[r2SCAN] Sc2NiPtSb2 [Pm]: Pugh's ratio B/G = 1.80, compressional wave velocity = 5.02 km s⁻¹, transverse acoustic velocity = 2.84 km s⁻¹, mean acoustic wave velocity = 3.16 km s⁻¹, θD = 346 K, κph,min = 0.81 W/mK
[r2SCAN] Al₂Cu₂Sr [I4/mmm] (remark: metallic, and in good metals electrons carry most of the heat): Pugh's ratio B/G = 1.80, compressional wave velocity = 4.94 km s⁻¹, transverse acoustic velocity = 2.79 km s⁻¹, mean acoustic wave velocity = 3.11 km s⁻¹, θD = 346 K, κph,min = 0.82 W/mK
[r2SCAN] Zn₂Au₂AgCu₂ [C2/m] (remark: metallic, and in good metals electrons carry most of the heat): Pugh's ratio B/G = 4.30, compressional wave velocity = 3.74 km s⁻¹, transverse acoustic velocity = 1.58 km s⁻¹, mean acoustic wave velocity = 1.78 km s⁻¹, θD = 216 K, κph,min = 0.64 W/mK
[r²SCAN+rVV10] B₂S₂O₉ [C2]: Pugh's ratio B/G = 1.00, compressional wave velocity = 5.89 km s⁻¹, transverse acoustic velocity = 3.85 km s⁻¹, mean acoustic wave velocity = 4.22 km s⁻¹, θD = 575 K, κph,min = 1.6 W/mK